monoclinic CuPdO₂ in No. 10, start: r²SCAN+U by G0W0@r2SCAN+U with spin-orbit coupling => energy separation between spin-up and spin-down CBMs from one-shot GW on r2SCAN+U with spin-orbit interaction 0.00 eV